Crystal  Symmetry  System  Method  Remark  Calculated E_g [eV]
C7H8N4S  P2_1  (001)-plane biaxial strain: -3%  RS-DDH  -  4.8
YZnP  P-6m2  -  HSE06  -  0.0
BeCdSi2As4  I-4  -  DD-RSH-CAM with spin-orbit coupling  -  1.7
Pd4SnPb  Pmn2_1  -  PBEsol  -  0.0
Co5NiCu  I4mm  -  AM05  -  0.0
AgTaO3  R-3c  -  HSE06  -  3.2
double perovskite Ba2HoSbO6  -  -  r2SCAN  4f levels left out  4.6
Be2AlF7  R-3  -  HSE06  -  10.4